compound & space group & functional & result \\
\hline
PbFeSb2Te5 & P42/m & r2SCAN+rVV10 & ρ 6.43 g/cc; decomposition energy (negative if stable) 123 meV per atom; cohesive energy per atom 2.98 eV/atom; electronic density of states at the Fermi level N(EF) 0.17 per eV per atom \\
RbMoI4 & P21/m & r2SCAN+rVV10 & ρ 4.39 g/cc; decomposition energy (negative if stable) 75 meV per atom; cohesive energy per atom 2.86 eV/atom \\
SrZnAs2 & Pnma & r2SCAN & ρ 5.43 g/cc; decomposition energy (negative if stable) 23 meV per atom; cohesive energy per atom 3.09 eV/atom; electronic density of states at the Fermi level N(EF) 0.059 per eV per atom \\
TiOsS & F-43m & PBEsol & ρ 9.53 g/cc; electronic density of states at the Fermi level N(EF) 0.10 per eV per atom \\
KAu4In4 & P42/nmc & r2SCAN+rVV10 & ρ 9.75 g/cc; decomposition energy (negative if stable) 18 meV per atom; cohesive energy per atom 3.25 eV/atom; electronic density of states at the Fermi level N(EF) 0.42 per eV per atom \\
NbVO4 & I41md & r2SCAN+U & ρ 5.19 g/cc; decomposition energy (negative if stable) 5 meV per atom \\
Ba2Ga3Si & P-6m2 & r2SCAN & ρ 5.09 g/cc; cohesive energy per atom 3.43 eV/atom; electronic density of states at the Fermi level N(EF) 0.52 per eV per atom \\
IrZn & P63/mmc & r2SCAN & ρ 15.43 g/cc; cohesive energy per atom 4.50 eV/atom; electronic density of states at the Fermi level N(EF) 0.38 per eV per atom \\
K2HgCoO4 & C2 & r2SCAN+U & ρ 4.99 g/cc \\
Ta3WC4 & I4/mmm & r2SCAN & ρ 14.73 g/cc; decomposition energy (negative if stable) 122 meV per atom; cohesive energy per atom 8.23 eV/atom; electronic density of states at the Fermi level N(EF) 0.34 per eV per atom \\
MgV8O9 & P-1 & r2SCAN & ρ 5.46 g/cc; cohesive energy per atom 5.89 eV/atom \\
La2InTe4Cl & Pbam & r2SCAN+rVV10 & ρ 6.53 g/cc; decomposition energy (negative if stable) 44 meV per atom; cohesive energy per atom 4.37 eV/atom \\
Rb3Ag3Bi2 & R-3m & r2SCAN+rVV10 & ρ 6.13 g/cc; cohesive energy per atom 2.44 eV/atom \\
CaAl2Si2-type BaCd2As2 & P-3m1 & r2SCAN & ρ 6.14 g/cc; decomposition energy (negative if stable) -87 meV per atom; cohesive energy per atom 2.79 eV/atom \\
TlBaI3 & Pnma & r2SCAN+rVV10 & ρ 5.68 g/cc; decomposition energy (negative if stable) 16 meV per atom; cohesive energy per atom 3.32 eV/atom \\
CaGeBr4 & R-3m & r2SCAN+rVV10 & ρ 3.91 g/cc; decomposition energy (negative if stable) 15 meV per atom; cohesive energy per atom 3.45 eV/atom \\